DFT results

Calculations on cubic CuCoHfSc (No. 216) with DFT (r2SCAN) yield an energy above hull of 90 meV/atom, a cohesive energy of 5.00 eV/atom, a states at Fermi level of 0.52 per eV per atom, an unenhanced Sommerfeld coefficient of 4.92 mJ/(mol K²), a density of 8.86 g/cm³ and a formation energy with spin-orbit coupling of -0.255 eV/atom.